DFT results

Task: estimate the HSE06 + spin-orbit coupling result for holes in CaSn5Te6 in C2/m.
Answer: Seebeck coefficient S at T = 600 K and doping concentration 1e+18 cm⁻³ 465 uV/K, Seebeck coefficient S at T = 600 K and doping concentration 1e+19 cm⁻³ 298 uV/K, Seebeck coefficient S at T = 600 K and doping concentration 1e+20 cm⁻³ 168 uV/K and Seebeck coefficient S at T = 600 K and doping concentration 1e+21 cm⁻³ 65 uV/K

Task: estimate the DD-r2SCANH with spin-orbit coupling result for elpasolite Cs₂F₆InK.
Answer: calculated band gap 11.2 eV

Q: What does HSE06 give for interstitial Zn in wurtzite ZnS in P63mc (remark: further charges may be stable)?
A: The (2+/+) charge transition level above the VBM is 1.99 eV, the (2+/+) charge transition level below the CBM is 1.44 eV, the (+/0) charge transition level above the VBM is 2.48 eV and the (+/0) charge transition level below the CBM is 0.95 eV.

Q: What does r2SCAN+U give for NbVO₄ (niobium vanadium oxide) in I4₁/a, tetragonal?
A: The N_v at 300 K is 1.6e+20 per cm³, the valence-band separation E_v1 − E_v2 within the VBM spin channel is 0.31 eV and the ΔE to VB top of opposite spin is 1.82 eV.

Task: estimate the r2SCAN+U result for Sm2Cu(SO4)2(TeO3)2 in P-1.
Answer: E_form -2.1 eV atom⁻¹

Q: What does r2SCAN give for intermetallic TiTa₅Mn₄ in P4/mmm, tetragonal?
A: The real relative permittivity (n² − k²) at 633 nm is 12 and the imaginary permittivity ε″ at 633 nm is 31.

Q: What does HSE06 give for a random solid solution of (BiₓSb₁₋ₓ)₂S₃ (x = 0.75) in Pnma, orthorhombic?
A: The bandgap calculated with spin–orbit coupling (SOC) is 1.53 eV, the calculated minimum direct band gap is 2.07 eV, the calculated bandgap bowing coefficient b is 0.40 eV and the optical bowing coefficient including spin–orbit interaction is 0.59 eV.

Q: What does r2SCAN give for the (100) surface of orthorhombic Y2Mo3O12 in Pbcn (ending in O over O and MoO)?
A: The height of occupied surface states above the valence-band maximum (VBM) is 0.38 eV and the tensile surface stress τ averaged over in-plane directions is 0.5 N/m.

Q: What does r2SCAN give for RbPO₃ (rubidium metaphosphate) in P2₁/c, monoclinic?
A: The maximum directional lattice thermal conductivity at 300 K from the Boltzmann transport equation with r2SCAN is 4.03 W m⁻¹ K⁻¹.

Q: What does PBEsol give for intermetallic La₃Mg₄Lu in P4/mmm, tetragonal?
A: The V/N is 28 Å³ per atom.

Task: estimate the r2SCAN+rVV10 result for F₄Ge₉Se₁₆ in P1, triclinic.
Answer: G 10 GPa and E 25 GPa

Task: estimate the r2SCAN+rVV10 shifted to the HSE06 gap result for C₆H₃N₅ in P2₁/c, monoclinic.
Answer: long-wavelength refractive index 1.86, electronic dielectric constant 3.47, real refractive index (589 nm) 1.94, zero-frequency electronic birefringence Δn(0) 0.501, birefringence at a wavelength of 589 nm 0.590 and Abbe number (ν_d) 15

Task: estimate the r2SCAN result for intermetallic Tm₂CdIn₅ in Pbam, orthorhombic.
Answer: G 37 GPa and E 94 GPa

Q: What does r2SCAN give for PSTi in Immm, orthorhombic?
A: The product of resistivity and electron mean free path along the least favourable axis is 286 ×10⁻¹⁶ Ω m².

Task: estimate the r2SCAN+rVV10 result for TiMoCo2Ge2 in Pmn21.
Answer: V/N 13 Å³ per atom

Q: What does r2SCAN give for SrBiO₃ (strontium bismuth oxide) in R3̄c, rhombohedral?
A: The reflectivity at 450 nm is 17 %, the reflectivity at 550 nm is 10 %, the reflectivity at 633 nm is 4 % and the reflectivity at 650 nm is 3 %.

Task: estimate the r2SCAN + spin-orbit coupling result for intermetallic Ni₄PtAl in C2/m, monoclinic.
Answer: m_orb(Pt) for M ∥ b 0.054 Bohr magnetons

Q: What does r2SCAN give for the 99Ru Mössbauer spectrum of TaRu5 in P-62m?
A: The mean isomer shift δ with respect to metallic ruthenium is 0.02 mm/s.

Task: estimate the PET-OMat-S (machine-learned potential) result for Ni5O8 in C2/m (remark: not the ground state).
Answer: Hill-averaged shear modulus G_H 72.62 GPa, isotropic Young's modulus in the Voigt–Reuss–Hill (VRH) scheme 179.4 GPa, Poisson's ratio (Voigt–Reuss–Hill average) 0.235, polycrystalline P-wave velocity 6.175 km s⁻¹, transverse acoustic velocity v_T in polycrystalline form 3.635 km s⁻¹ and Debye temperature Θ_D from the average sound velocity 560.5 K

Task: estimate the r2SCAN result for intermetallic ZrNi₄Au in F4̄3m, cubic.
Answer: ⟨q_Bader⟩(Zr) 1.77 e, ⟨q_Bader⟩(Ni) -0.26 e and ⟨q_Bader⟩(Au) -0.73 e

Q: What does HSE06 give for Cl on Se's site in Hg2P2Se6 in C2/c (site 8f at 0.21 0.11 0.16)?
A: The (+/−) charge transition level above the VBM is 1.30 eV and the (+/−) charge transition level below the CBM is 0.60 eV.

Q: What does HSE06 give for FO₂RbSe in P2₁/m, monoclinic?
A: The calculated minimum direct band gap is 4.97 eV and the bandgap calculated with spin–orbit coupling (SOC) is 4.96 eV.

Q: What does r2SCAN give for intermetallic V₂RhIr₃ in Cmmm, orthorhombic?
A: The product of resistivity and electron mean free path along the least favourable axis is 13.6 ×10⁻¹⁶ Ω m² and the degree of transport spin polarisation is 9 %.

Q: What does PET-OMat-S (machine-learned potential) give for intermetallic Hf₃ScBi₂ in P4̄m2, tetragonal (remark: without LO-TO splitting)?
A: The ω_max(Γ) is 229 1/cm.